Calculated properties

Calculations on orthorhombic Cs2Pb2Br5F (Amm2) with r2SCAN+rVV10 yield a distance to the convex hull of 40 meV atom⁻¹, a cohesive energy of the solid of 3.29 eV per atom, a ρ of 5.10 g cm⁻³ and an energy of formation including the spin-orbit interaction of -1.624 eV per atom.
Calculations on Cs2S2 (P41212) with r2SCAN+rVV10 yield a distance to the convex hull of 12 meV atom⁻¹, a cohesive energy of the solid of 3.08 eV per atom and a ρ of 3.33 g cm⁻³. As measured, Cs2S2 (Immm) has a density of 3.83 g/cm³.
Calculations on orthorhombic RbNa2Sn2Cl7 (Imm2) with r2SCAN+rVV10 yield a distance to the convex hull of 59 meV atom⁻¹, a cohesive energy of the solid of 3.28 eV per atom, a ρ of 3.04 g cm⁻³ and an energy of formation including the spin-orbit interaction of -1.672 eV per atom.
Calculations on monoclinic CaIrBr6 (C2/m) with r2SCAN+rVV10 yield a distance to the convex hull of 96 meV atom⁻¹, a cohesive energy of the solid of 3.30 eV per atom, a ρ of 4.44 g cm⁻³ and an energy of formation including the spin-orbit interaction of -0.972 eV per atom.
Calculations on Mg2WO5 (Cmcm) with r²SCAN yield a distance to the convex hull of 74 meV atom⁻¹, a cohesive energy of the solid of 5.86 eV per atom, a ρ of 5.42 g cm⁻³ and an energy of formation including the spin-orbit interaction of -2.654 eV per atom. As measured, Mg2WO5 (monoclinic) has a density of 5.6 g/cm³.
With r2SCAN+rVV10, we obtain for rhombohedral RbTl2LaCl6 (R3) a distance to the convex hull of 83 meV atom⁻¹, a cohesive energy of the solid of 3.80 eV per atom, a ρ of 4.07 g cm⁻³ and an energy of formation including the spin-orbit interaction of -2.000 eV per atom.
Calculations on trigonal KPbYBr6 (P-31c) with r2SCAN+rVV10 yield a distance to the convex hull of 25 meV atom⁻¹, a cohesive energy of the solid of 3.66 eV per atom, a ρ of 4.11 g cm⁻³ and an energy of formation including the spin-orbit interaction of -1.703 eV per atom.
With r2SCAN+rVV10, we obtain for rhombohedral yttrium dichloride (R3m) a distance to the convex hull of 33 meV atom⁻¹, a cohesive energy of the solid of 4.74 eV per atom and a ρ of 3.48 g cm⁻³.